Calculated properties

compound	method	remark	result
monolayer PbFI stacked on monolayer In2Se3-oct	r2SCAN+rVV10	-	binding energy 10.9 meV/Å²; spacing 3.63 Å
monolayer Bi2Te2Se stacked on monolayer molybdenum trioxide	r2SCAN+rVV10	unreliable, as it has next to no gap	binding energy 11.9 meV/Å²; spacing 3.13 Å
HgI2 on GeBi2Te4	r2SCAN+rVV10	-	binding energy 10.32 meV/Å²; spacing 3.639 Å
monolayer magnesium iodide stacked on monolayer zirconium diselenide	r2SCAN+rVV10	-	binding energy 10.9 meV/Å²; spacing 3.69 Å; interface dipole -0.124 eV
HfS2 on MgAl2S4	r2SCAN+rVV10	-	binding energy 12.97 meV/Å²; spacing 3.377 Å; interface dipole 0.087 eV